Formula, Symmetry, Functional, Result
hexagonal Sc2Mn3Ir, P6_3/mmc, DFT-r2SCAN, unit cell volume 196.4 Å³; number of atoms in the cell 12
tetragonal InB3P4, I-42m, GFN1-xTB (tight binding), unit cell volume (16 atoms) 242.9 Å³
ferroelectric LiNbO3, R3c, MACE-MPA-0 (machine-learned potential), "unit cell volume (hexagonal axes, 30 atoms) 335.5 Å³"
cubic CaAsO3, Fm-3m, SevenNet-l3i5 (machine-learned potential), unit cell volume 478.9 Å³; number of atoms in the cell 40